compound & symmetry & case & functional & cleavage energy [J/m²] \\
\hline
2H-VS2 & P63/mmc & sheet, 1 layer & PBE+D3(BJ) & 0.6 \\
WSeS & C2/m & sheet, 4 layers & r2SCAN+D3(BJ)-ATM & 0.3 \\